DFT results

| Crystal | Method | Volume of the unit cell (Z = 4) [Å³] | Volume per atom [Å³] |
|---|---|---|---|
| rock-salt SnAs | r2SCAN meta-GGA | 190.1 | 23.76 |